DFT results

[r2SCAN+U] Cu2NiO2 (space group C2/c): cell volume V (Z = 4) = 250.8 Å³
[rVV10] CrFe₅Zn₂ (space group I4/mmm) (remark: doubtful): cell volume V = 189.3 Å³, number of atoms in the cell = 16
[PBE+U] Eu₃Y₂Bi₃ (space group P6₃/mcm): cell volume V (16 atoms) = 536.2 Å³
[r2SCAN+rVV10] ordered Ba₀.₅Sr₀.₅O (space group R-3m): cell volume V (hexagonal axes) = 227.0 Å³, number of atoms in the cell = 12
[r²SCAN] GaNbTe (space group P4/nmm): cell volume V (Z = 2) = 129.5 Å³
[LDA] Ga₄AsP₂Bi (space group P-42m): cell volume V (8 atoms) = 184.7 Å³
[r²SCAN] Cd₆Se₅Te (space group P3m1): cell volume V (12 atoms) = 358.5 Å³, volume per atom = 29.88 Å³
[r²SCAN] BAl3N3P (space group Amm2): cell volume V = 177.8 Å³, number of atoms in the cell = 16
[PBEsol] half-Heusler LiMgBi (space group F-43m): cell volume V (Z = 4) = 308.3 Å³
[r2SCAN+rVV10] GaLuO3 (space group P63/mmc): cell volume V (10 atoms) = 128.1 Å³
[HSE06] CuAgGa₂S₃Te (space group Cm) (remark: doubtful: two programs disagree under PBEsol): cell volume V = 355.2 Å³, number of formula units Z = 2
[r²SCAN] Th₂Au₂Zn (space group P4/mbm): cell volume V (10 atoms) = 246.6 Å³
[PBEsol] Hf₂CrSi₂ (space group P4/mbm): cell volume V (10 atoms) = 156.5 Å³, volume per atom = 15.65 Å³
[r2SCAN+rVV10] Rb5AuAs2 (space group P63/mmc): cell volume V = 599.4 Å³, number of atoms in the cell = 16
[MS-B86bl] MoWGe₄ (space group Cmmm): cell volume V = 179.5 Å³, number of formula units Z = 2
[MACE-MPA-0 (machine-learned potential)] MnCo₂PdNi₄ (space group Pmmm): cell volume V = 94.34 Å³, number of atoms in the cell = 8
[r²SCAN] PaRuGe (space group Cmcm): cell volume V (Z = 4) = 225.0 Å³
[PET-OMAD-S+D3(BJ) (machine-learned potential)] AlTe (aluminum monotelluride) (space group R-3m): cell volume V (hexagonal axes, Z = 6) = 346.0 Å³
[rev-vdW-DF2] KNH2 (space group P21/m): cell volume V = 104.8 Å³, number of formula units Z = 2
[HSE06] Ba₃Sc₄O₉ (space group R-3m): cell volume V (hexagonal axes, Z = 3) = 688.3 Å³
[r²SCAN] Rb3HgF6 (space group P21/c): cell volume V (Z = 2) = 411.8 Å³, volume per atom = 20.59 Å³
[WC] Ba₂Bi (space group I4/mmm): cell volume V (Z = 4) = 510.2 Å³, volume per atom = 42.52 Å³
[EAM (force field)] B2 PtZr: cell volume V (Z = 1) = 39.44 Å³
[r²SCAN] Tl₂HfF₆ (space group C2/m): cell volume V (18 atoms) = 347.9 Å³, volume per atom = 19.33 Å³
[LDA] Pb2HfTiO6 (space group P4/mmm): cell volume V = 127.1 Å³, number of formula units Z = 1
[PBEsol] Fr₂Ag₃Au₃S₄ (space group P-1): cell volume V = 362.6 Å³, number of formula units Z = 1, volume per atom = 30.22 Å³
[r²SCAN] Li4BrCl3 (space group Pm-3m): cell volume V (8 atoms) = 142.4 Å³, volume per atom = 17.79 Å³
[rev-vdW-DF2] AsF₄ (space group P1): cell volume V (Z = 2) = 141.4 Å³
[r²SCAN] Pd₇Sb (space group Fm-3m): cell volume V (Z = 4) = 496.6 Å³
[LDA] IrAg₇ (space group Fm-3m): cell volume V (32 atoms) = 500.5 Å³
[PET-OMAD-S (machine-learned potential)] YGeS (space group P4/nmm): cell volume V = 121.0 Å³, number of formula units Z = 2, volume per atom = 20.17 Å³
[r2SCAN+rVV10] In2SeS (space group P63mc): cell volume V = 223.8 Å³, number of formula units Z = 2